Ag5Cu3 (space group P2/m) was studied in DFT (PBEsol), where its conventional cell volume (8 atoms) equals 117.7 Å³.
monoclinic KNaTl₂O₂ (space group Cm) was studied in r2SCAN meta-GGA, where its volume of the conventional unit cell equals 264.4 Å³ and its number of atoms in the cell equals 12.
rhombohedral InAlPAs (space group R3m) was studied in DFT (PBEsol), where its cell volume (hexagonal axes) equals 288.7 Å³ and its number of atoms in the cell equals 12.
orthorhombic Mg₈In₃Ga₂ (space group Cmmm) was studied in r2SCAN meta-GGA, where its unit cell volume (26 atoms) equals 604.8 Å³.
Within DFT (PBEsol), triclinic CsSnS₃ (space group P1̄) is found to have a unit cell volume (10 atoms) of 311.7 Å³ and a volume per atom of 31.17 Å³.
Within DFT (PBE), CrB-type HfPt is found to have a unit cell volume (8 atoms) of 151.7 Å³.
Within PBEsol+D3(BJ), CsNSe (space group Amm2) is found to have a unit cell volume (Z = 2) of 148.7 Å³.
Within DFT (PBE), trigonal InAlPBi (space group P3m1) is found to have a unit cell volume of 116.8 Å³ and a number of atoms in the cell of 4.
Within DFT (PBEsol), tetragonal BaCuZnP₂ (space group I4̄m2) is found to have a conventional cell volume of 192.3 Å³ and a number of atoms in the cell of 10.
Within DFT (PBEsol), trigonal PbSn₂Se₃ (space group P3̄m1) is found to have a cell volume of 161.2 Å³ and a number of formula units Z of 1.
Within PBE+D3(BJ), 1T-TaS2 (space group P-3m1) is found to have a volume of the unit cell of 55.54 Å³ and a number of formula units Z of 1.
In4Al2As5N (space group Cm) was studied in PET-MAD-S 1.6 (machine-learned potential), where its volume of the unit cell equals 572.7 Å³, its number of atoms in the cell equals 24 and its volume per atom equals 23.86 Å³.